{"compound": "Li8Sr3Ca3Si4N12", "space_group": "P1", "method": "r2SCAN+U ΔSCF, scaled to measurement", "estimated energy of the first Ce³⁺ 4f–5d absorption band [eV]": 1.78}
{"compound": "BaLaSiO3N", "space_group": "P212121", "method": "r2SCAN+U ΔSCF, scaled to measurement", "estimated energy of the first Ce³⁺ 4f–5d absorption band [eV]": 3.06}
{"compound": "LaLu(BO3)2", "space_group": "P-1, triclinic", "method": "r2SCAN+U ΔSCF, scaled to measurement", "estimated energy of the first Ce³⁺ 4f–5d absorption band [eV]": 4.00}